Calculated properties

- orthorhombic LaGd2Mg3Ir3 in Amm2, #38: DFT (r2SCAN) magnitude of the Gd spin magnetic moment with spin-orbit coupling 7.06 μB
- orthorhombic HfSnS3 in Pnma, #62: r2SCAN+rVV10 me* 0.70 m_e
- cubic MgTiIrGa in F-43m, #216: mTASK me* 1.31 m_e
- rhombohedral Pb4Eu3BiO14 in R-3m, #166, europium-151 Mössbauer spectra: DFT (r2SCAN) Eu isomer shift relative to EuF3 0.3 mm/s
- beta-silicon nitride in P6_3/m, #176, germanium incorporated on the silicon sublattice neighboring an interstitial hydrogen atom (Ge_Si–H_i): hybrid DFT (HSE06) (remark: shallow levels aren't counted) q_max (most positive stable charge) 1 e
- orthorhombic ZnBe2O3 in Cmc2_1, #36: DFT (r2SCAN) volumetric mass density 4.44 g/cm^3, energy relative to the most stable decomposition products 21 meV atom⁻¹, cohesive energy Ec 5.44 eV atom⁻¹
- monoclinic CuPdP2O7 in C2/c, #15, at 600 K: DFT (r2SCAN) cubic anharmonicity of the forces at classical thermal amplitudes as a percentage of the harmonic term 18, Γ_4ph as a percentage of Γ_total for heat-carrying phonons 34, percentage contribution of tunneling to thermal conductivity 22
- La2NiRu in P21/m: DFT (r2SCAN) nearest-neighbour Ni–Ru distance 2.61 Å, nearest-neighbour La–Ru distance 2.86 Å
- monoclinic Cs2CdV2O6Cl2 in Cm, #8: DFT (r2SCAN) energy above the hull (EAH) 0.0 meV atom⁻¹, cohesive energy Ec 4.73 eV atom⁻¹, volumetric mass density 3.90 g/cm^3
- orthorhombic Cs2HPO3 in Pnma, #62: r2SCAN + spin-orbit coupling VB spin splitting 0.00 meV, valence-band spin-splitting constant 0.00 eV Å, spin splitting of the conduction band 0.00 meV, linear spin-splitting coefficient of the conduction band 0.00 eV Å
- ThCr2Si2-type ScCo2Si2: DFT (r2SCAN) F_vib(50 K) 53 meV atom⁻¹, F_vib(100 K) 51 meV atom⁻¹, F_vib(200 K) 42 meV atom⁻¹, F_vib(298 K) 24 meV atom⁻¹, F_vib(600 K) -70 meV atom⁻¹, F_vib(1000 K) -253 meV atom⁻¹
- film of cubic ScSe (100) on cubic TiNiSn (100): r2SCAN+rVV10 with HSE06 band edges (remark: this method failed a lab check: a barrier's change between two metals on one substrate) electron injection barrier -0.0276 eV, hole injection barrier 0.623 eV
- rhombohedral Sn3SeS5 in R3, #146: rev-vdW-DF2 (remark: doubtful: it includes the strain energy of another functional's geometry) formation energy from the elements -0.50 eV atom⁻¹
- a-Ta0.57Nb0.29Hf0.14O2.43: r2SCAN+rVV10 (remark: a learned potential made the glass) gravimetric density 6.604 g/cm^3, E-modulus 81.251 GPa, avg. CN of cations 5.651, average distance between bonded atoms 1.973 Å, ΔE_form -3.046 eV atom⁻¹
- W0.53Zr0.28Al0.14Cu0.05 metallic glass: DFT (r2SCAN) (remark: a learned potential made the glass) Kubo-Greenwood dc resistivity at T = 300 K 168 μΩ·cm
- film of cubic ZnSe (110) on tetragonal AgAlS2 (101): r2SCAN+rVV10 interface separation energy 0.409 J/m^2, minimum interfacial distance 2.27 Å, interface dipole potential step ΔV -0.416 eV
- triclinic RbV4O10 in P-1, #2: PBE0 (remark: the magnetic order is undecided) largest atomic magnetic moment 0.65 μB, spontaneous magnetization 0.00 T, lowest energy among non-FM spin configurations, referenced to FM 0.0 meV per magnetic atom
- rhombohedral Pd3Pt5 in R-3m, #166: DFT (r2SCAN) magnitude of the Pd spin magnetic moment with spin-orbit coupling 0.00 μB, magnitude of the Pt spin magnetic moment with spin-orbit coupling 0.00 μB, net μ_spin (SOC) 0.00 μB per formula unit
- trigonal MgZn4S5 in P3m1, #156, sulfur vacancy (V_S), site 1a at 0 0 0.13: r2SCAN with HSE06 band edges ZPL energy for electron capture by the +1 charge state 2.10 eV, relaxation energy E_rel (electron capture, initial charge +1) 1.16 eV, mean phonon energy Eph for capture of an electron by the +1 charge state 21 meV, Huang–Rhys factor S (lower bound, electron capture, q = +1) 56.1, classical activation energy for non-radiative electron capture by a centre of charge +1 0.19 eV, emission maximum assuming radiative electron capture by a center of charge +1 0.94 eV
- hexagonal molybdenum trioxide (MoO3) in P6_3/mcm, #193: r2SCAN+U optical permittivity ε_opt 5.13, lowest optical phonon frequency -198 1/cm, maximum zone-center phonon frequency with LO-TO splitting 1020 1/cm, largest principal refractive index 2.55, maximum principal-axis Born charge Z* for Mo 11.30 e; vs experimental value: MoO3 (Pnma): electronic permittivity = 5 (300 K, average over directions)
- hexagonal Pd2Ge in P-62m: HSEsol net spin moment 0.00 μB/atom
- VWIr2 in P4/mmm, neutral Ir vacancy, 32-atom cell, from the pure elements: DFT (PBEsol) formation energy E_f 3.78 eV
- tetragonal BaRhSnGe2 in I4mm, #107: BEEF-vdW mean density of states in a window of roughly ±0.2 eV centred on EF 0.390 states/eV per atom
- delafossite LaCuO2 in R-3m, #166, +3% uniaxial strain along [11-20], other dimensions held: WC lowest zone-center optical phonon frequency (negative if imaginary) 109.6 1/cm